At the r2SCAN with HSE06 band edges level, Oᵢ in monoclinic ordered Mg₀.₅Cd₀.₅O (space group #8) shows a (+1/0) defect level above the top of the valence band of 0.71 eV and a (+1/0) defect level below the bottom of the conduction band of 1.71 eV.
At the HSE06 level, Ga_Al in a-Al₀.₄O₀.₆ (mean over sites) (remark: this method failed its lab check; a learned potential made the glass; often metastable) shows a (0/−1) defect level above the top of the valence band of 5.59 eV and a (0/−1) defect level below the bottom of the conduction band of -0.13 eV.
At the HSE06 level, Sb_Ge in trigonal BaCu₂GeS₄ (space group #152) shows a (+1/0) defect level above the top of the valence band of 1.29 eV, a (+1/0) defect level below the bottom of the conduction band of 1.10 eV, a (0/−1) defect level above the top of the valence band of 1.54 eV and a (0/−1) defect level below the bottom of the conduction band of 0.85 eV.
At the HSE06 level, N on S's site in CdZn4Te4S (space group Imm2) shows a (0/−1) defect level above the top of the valence band of 0.05 eV and a (0/−1) defect level below the bottom of the conduction band of 1.97 eV.
According to r2SCAN+rVV10 with HSE06 band edges, V_Te in cubic ordered Hg₀.₂₅Cd₀.₇₅Te (space group #215) (remark: further charges may be stable) has a (+2/0) defect level above the top of the valence band of 0.49 eV and a (+2/0) defect level below the bottom of the conduction band of 0.63 eV.
According to HSE06, Ni_Mg in cubic ordered Mg₀.₂₅Cd₀.₇₅O (space group #215) has a (+1/0) defect level above the top of the valence band of 1.47 eV and a (+1/0) defect level below the bottom of the conduction band of 0.36 eV.
According to HSE06, V_O in cubic yttrium(III) carbonate (Y₂(CO₃)₃) (space group #199) has a (+2/+1) defect level above the top of the valence band of 2.96 eV, a (+2/+1) defect level below the bottom of the conduction band of 4.77 eV, a (+1/0) defect level above the top of the valence band of 3.28 eV, a (+1/0) defect level below the bottom of the conduction band of 4.45 eV, a (0/−1) defect level above the top of the valence band of 6.63 eV and a (0/−1) defect level below the bottom of the conduction band of 1.10 eV.
At the r2SCAN with HSE06 band edges level, interstitial H in Cu2In2Se3S (space group C2) shows a (+1/0) defect level above the top of the valence band of 0.87 eV and a (+1/0) defect level below the bottom of the conduction band of 0.01 eV.
At the r2SCAN with HSE06 band edges level, V_Zn in double perovskite lanthanum zinc titanate (remark: further charges may be stable) shows a (+4/+2) defect level above the top of the valence band of 0.18 eV, a (+4/+2) defect level below the bottom of the conduction band of 4.51 eV, a (+2/−2) defect level above the top of the valence band of 0.76 eV and a (+2/−2) defect level below the bottom of the conduction band of 3.93 eV.
According to HSE06, F on O's site next to Y on Ge's site in alpha-quartz GeO2 (space group P3121) (remark: the host may rearrange around F_O–Y_Ge(+2)) has a (+2/+1) defect level above the top of the valence band of 0.59 eV and a (+2/+1) defect level below the bottom of the conduction band of 4.88 eV.
According to r2SCAN with HSE06 band edges, Al on Zn's site in MgZn2Se3 (space group Cc) (site 4a at 0.0 0.42 0.0) has a (+1/0) defect level above the top of the valence band of 2.75 eV and a (+1/0) defect level below the bottom of the conduction band of 0.03 eV.
At the HSE06 level, Se vacancy in zinc-blende ZnSe (space group F-43m) shows a (+2/0) defect level above the top of the valence band of 1.41 eV and a (+2/0) defect level below the bottom of the conduction band of 1.01 eV.
At the DD-RSH-CAM level, P on S's site in IrS2 (space group Pnma) (site 4c at 0.26 0.25 0.68) shows a (0/−1) defect level above the top of the valence band of 0.05 eV and a (0/−1) defect level below the bottom of the conduction band of 0.92 eV.
According to r2SCAN with HSE06 band edges, F on O's site in Ba2YTaO6 (space group I4/m) (site 8h at 0.24 0.29 0) (remark: further charges may be stable) has a (+1/0) defect level above the top of the valence band of 4.88 eV and a (+1/0) defect level below the bottom of the conduction band of 0.18 eV.
According to DD-RSH-CAM, In_Sb in monoclinic indium antimonate (InSbO₄) (space group #14) (remark: further charges may be stable) has a (0/−1) defect level above the top of the valence band of 1.16 eV, a (0/−1) defect level below the bottom of the conduction band of 2.86 eV, a (−1/−2) defect level above the top of the valence band of 2.71 eV and a (−1/−2) defect level below the bottom of the conduction band of 1.31 eV.
At the HSE06 level, V_B in orthorhombic B₁₄CaMg (space group #74) (site 8h at 0 0.14 0.38) shows a (+3/+2) defect level above the top of the valence band of 0.33 eV, a (+3/+2) defect level below the bottom of the conduction band of 1.44 eV, a (+2/+1) defect level above the top of the valence band of 0.60 eV, a (+2/+1) defect level below the bottom of the conduction band of 1.18 eV, a (+1/0) defect level above the top of the valence band of 0.97 eV and a (+1/0) defect level below the bottom of the conduction band of 0.80 eV.